First-principles data

Formula, Space group, System, Method, Remark, Formation energy with Fermi level in mid gap [eV]
kieserite (MgSO4·H2O), -, "fluorine-for-oxygen substitution, Wyckoff site 4e at 0, 0.88, 0.25, growth conditions giving the lowest defect formation energy", r2SCAN with HSE06 band edges, -, 1.88
Y7LaO12, "C2/c, #15", "yttrium vacancy, Wyckoff site 4e at 0, 0.72, 0.25, growth conditions giving the lowest defect formation energy", r2SCAN with HSE06 band edges, further charges may be stable, 2.26
CsSbF6, "R-3, #148", "fluorine self-interstitial, optimal growth conditions for forming the defect", r2SCAN with HSE06 band edges, -, 1.82
Pt3Rb2S4, "Fmmm, #69", "nitrogen-for-sulfur substitution, optimal growth conditions for forming the defect", r2SCAN+rVV10 with HSE06 band edges, -, 3.02